1. RbTl2TiI6 in P1: r²SCAN+U+rVV10 energy above the ground-state hull 59 meV atom⁻¹, crystallographic density D_x 4.97 g/cc, DFT+SOC formation energy -0.903 eV atom⁻¹
2. MgNiO2 in P4/mmm: r²SCAN+U energy above the ground-state hull 0.0 meV atom⁻¹, crystallographic density D_x 5.20 g/cc
3. InAsSe3S in P1, #1: r²SCAN+rVV10 energy above the ground-state hull 96 meV atom⁻¹, E_coh per atom 3.08 eV atom⁻¹, crystallographic density D_x 4.56 g/cc
4. RuI3Cl in Cmcm, #63: r²SCAN+rVV10 energy above the ground-state hull 28 meV atom⁻¹, E_coh per atom 2.74 eV atom⁻¹, crystallographic density D_x 5.50 g/cc, DFT+SOC formation energy -0.269 eV atom⁻¹